Computed values

DFT-r2SCAN run on Hf3LuC4 in Cmmm finished: conventional cell volume = 206.2 Å³, number of atoms in the cell = 16
r2SCAN+D3(BJ) run on ordered InSe0.75S0.25 in P1 finished: unit-cell volume (8 atoms) = 209.1 Å³, volume per atom = 26.14 Å³
DFT-r2SCAN run on Pt2YLi in Fm-3m finished: volume of the unit cell (Z = 4) = 285.9 Å³
PBEsol, at 300 K with vibrations, on the crystal relaxed again in that run on cubic perovskite potassium nickel trifluoride finished: unit cell volume = 64.15 Å³, number of formula units Z = 1
PET-OMAD-S (machine-learned potential) run on PdPt3W2 in Pmm2 finished: volume of the conventional unit cell = 89.18 Å³, number of atoms in the cell = 6, volume per atom = 14.86 Å³
DFT-PBEsol run on NiLiSb in F-43m finished: unit-cell volume = 198.0 Å³, number of formula units Z = 4, volume per atom = 16.50 Å³
DFT-PBEsol run on CZTS (Cu2ZnSnS4) in Pmn2_1 finished: unit cell volume = 310.3 Å³, number of formula units Z = 2, volume per atom = 19.40 Å³
r2SCAN+D3(BJ) run on CH3SiNO in Pnma finished: unit cell volume = 340.3 Å³, number of formula units Z = 4
r2SCAN+rVV10 run on Cd3Mg2S5 in I-4m2 finished: conventional cell volume = 478.6 Å³, number of formula units Z = 2
DFT-r2SCAN run on WTa5 in Cmmm finished: conventional cell volume (Z = 2) = 211.7 Å³
r2SCAN+D3(BJ) run on C13H16Ru in P2_12_12_1 (remark: doubtful: the cell isn't fully relaxed) finished: conventional cell volume = 1012 Å³, number of atoms in the cell = 120, volume per atom = 8.430 Å³
r2SCAN+rVV10 run on CoCs4H6 in Im-3m finished: volume of the conventional unit cell = 598.6 Å³, number of formula units Z = 2